CNZr₂ (Pnnm)
functional: PET-MAD-S 1.6 (machine-learned potential)
cell volume V (Z = 2): 100.5 Å³

Cu₅Ta (P4/mmm)
functional: DFT (PBEsol)
cell volume V (6 atoms): 74.59 Å³

zircon-type tantalum borate
functional: r2SCANh
cell volume V (24 atoms): 210.7 Å³

Al₄ScY₃ (Im3̄m)
functional: PET-OMAD-S (machine-learned potential)
cell volume V (Z = 2): 347.7 Å³

Ge₄Li₈Mn₃O₁₅ (Cm)
functional: hybrid DFT (HSE06)
cell volume V (60 atoms): 675.6 Å³

BiCsF₆Rb₂ (R3)
functional: SevenNet-l3i5 (machine-learned potential)
cell volume V (hexagonal axes): 714.8 Å³
number of atoms in the cell: 30
volume per atom: 23.83 Å³

3C-silicon carbide (F4̄3m)
functional: DFT (r2SCAN)
cell volume V: 82.61 Å³
number of formula units Z: 4

B2 TiAu (Pm-3m)
functional: WC
cell volume V: 33.56 Å³
number of atoms in the cell: 2
volume per atom: 16.78 Å³

ErIrSi3 (I4mm)
functional: DFT (PBEsol)
cell volume V (Z = 2): 167.5 Å³

As₄CdGa₂Sn (I4̄2m)
functional: MACE-MPA-0 (machine-learned potential)
cell volume V: 424.4 Å³
number of atoms in the cell: 16
volume per atom: 26.52 Å³

Cu₃La₃PtY (Pmm2)
functional: r2SCAN+rVV10
cell volume V: 191.1 Å³
number of formula units Z: 1

InMnPd₂ (Fm3̄m)
functional: DFT (r2SCAN)
cell volume V: 259.2 Å³
number of atoms in the cell: 16
volume per atom: 16.20 Å³